Crystal	Symmetry	Theory	States at the Fermi level [per eV per atom]
La4Pd3Si	Pmm2	DFT (r2SCAN)	0.72
Ca3In11	Immm	DFT (r2SCAN)	0.35
Ba5Ca7	Pmm2	DFT (r2SCAN)	0.89
H4MgNdNi4	Pmn21	DFT (r2SCAN)	0.20
Al4GaLa2Zn3	P-4m2	DFT (r2SCAN)	0.25
As6Ca3Sc2Zr	C2/m	DFT (r2SCAN)	0.36
GaPt5Sn	P4/mmm	DFT (r2SCAN)	0.46
PtCu15Zn4	P4/mmm	DFT (r2SCAN)	0.28